DFT results

Crystal & Space group & Functional & Result \\
\hline
SrYAuSe$_{3}$ & P2$_{1}$/m, no. 11 & r²SCAN+rVV10 shifted to the HSE06 gap & refractive index at 27° from [001] at a wavelength of 589 nm 2.87; n$_{b}$(589 nm) 2.91; n (λ = 589 nm, E at 12° to a) 3.15 \\
Pb$_{4}$Zn$_{2}$S$_{3}$Se$_{3}$ & C2/m, no. 12 & DFT (r2SCAN) & directionally averaged hole effective mass (harmonic mean) 0.228 m_0 \\
Cd4SnTe5 & I4/mmm & PET-OMat-S (machine-learned potential) & lowest zone-center optical phonon frequency (negative if imaginary) 20.74 cm⁻¹ \\
EuPd$_{6}$Bi & Cmmm, no. 65 & DFT (PBEsol) & calculated density 12.23 g/cm^3; mean nearest-neighbour distance 2.858 Å; unit-cell parameter a 5.767 Å; unit-cell parameter b 17.41 Å; unit-cell edge length c 8.112 Å; avg. NN distance at the Eu site (12 neighbors) 2.893 Å \\
Hg$_{2}$Zn$_{2}$OF$_{6}$ & Fd$\bar{3}$m, no. 227 & r²SCAN+SOC & r2SCAN+SOC band gap 1.15 eV \\
C6H8MnN10O2 & Aea2 & r²SCAN+rVV10 & Mn-projected mean phonon frequency 183 cm⁻¹; C-projected mean phonon frequency 899 cm⁻¹; O-projected mean phonon frequency 503 cm⁻¹; N-projected mean phonon frequency 724 cm⁻¹; H-projected mean phonon frequency 1659 cm⁻¹ \\
AgNbF$_{6}$ & C2/m, no. 12 & DFT (r2SCAN) & E_above_hull 10 meV atom⁻¹; cohesive energy (E$_{coh}$) 4.67 eV/atom; calculated density 4.02 g/cm^3 \\
Ca2BiCrO6 & P21/m & r²SCAN+U & total magnetic moment per atom 0.00 μ_B/atom \\
Fr4AmO4 & C2/m & r²SCAN+rVV10 & depth of the other spin channel's band edge below the valence band maximum 1.79 eV; spin splitting between the conduction band edges 0.25 eV \\
Pb2CuUSe5 & Cmc21 & r²SCAN+rVV10 & U spin moment magnitude (with SOC) 1.26 μB \\
Fr$_{2}$LiSbBr$_{6}$ & Fm$\bar{3}$m, no. 225 & r²SCAN+rVV10 & V$_{zz}$ at the Fr nucleus 0.00 ×10²¹ V/m²; V$_{zz}$ at the Li nucleus 0.00 ×10²¹ V/m²; V$_{zz}$ at the Sb nucleus 0.00 ×10²¹ V/m²; V$_{zz}$ at the Br nucleus 26.0 ×10²¹ V/m²; electric field gradient asymmetry η at the bromine nucleus 0.00; Br quadrupolar coupling magnitude 194 MHz \\
Nb$_{5}$PdAu$_{4}$ & P4/mmm, no. 123 & DFT (r2SCAN) & V$_{zz}$ at the Pd nucleus -2.63 ×10²¹ V/m²; electric field gradient asymmetry η at the palladium nucleus 0.00; Pd quadrupolar coupling magnitude 42.0 MHz; highest nuclear quadrupole resonance frequency of palladium 12.6 MHz \\
K$_{5}$CuP$_{2}$ & R$\bar{3}$m, no. 166 & DFT (r2SCAN) & m$_{e}$* 0.27 m_0 \\
Rb$_{3}$RhH$_{6}$ & Fm$\bar{3}$m, no. 225 & HSE06+BSE & refractive index n at 589 nm with electron-hole interaction 1.999 \\
BaO3 & P-421m & r²SCANh & average volume per atom 14.4 A^3/atom \\
SrCaS2O8 & R-3 & PBEsol+D3(BJ) & formation energy from the elements -2.40 eV/atom \\